[derived from HSE06 and from r2SCAN's bands fitted to HSE06's (with spin-orbit coupling)] Sc2GeI2 (R-3m): calculated band gap with spin-orbit coupling = 0.26 eV
[r2SCAN's bands with HSE06's correction to the gap (with spin-orbit coupling)] LiCu2VO4 (I-4), temperature: 900, carriers: electrons, doping: 19: calculated band gap with spin-orbit coupling = 2.22 eV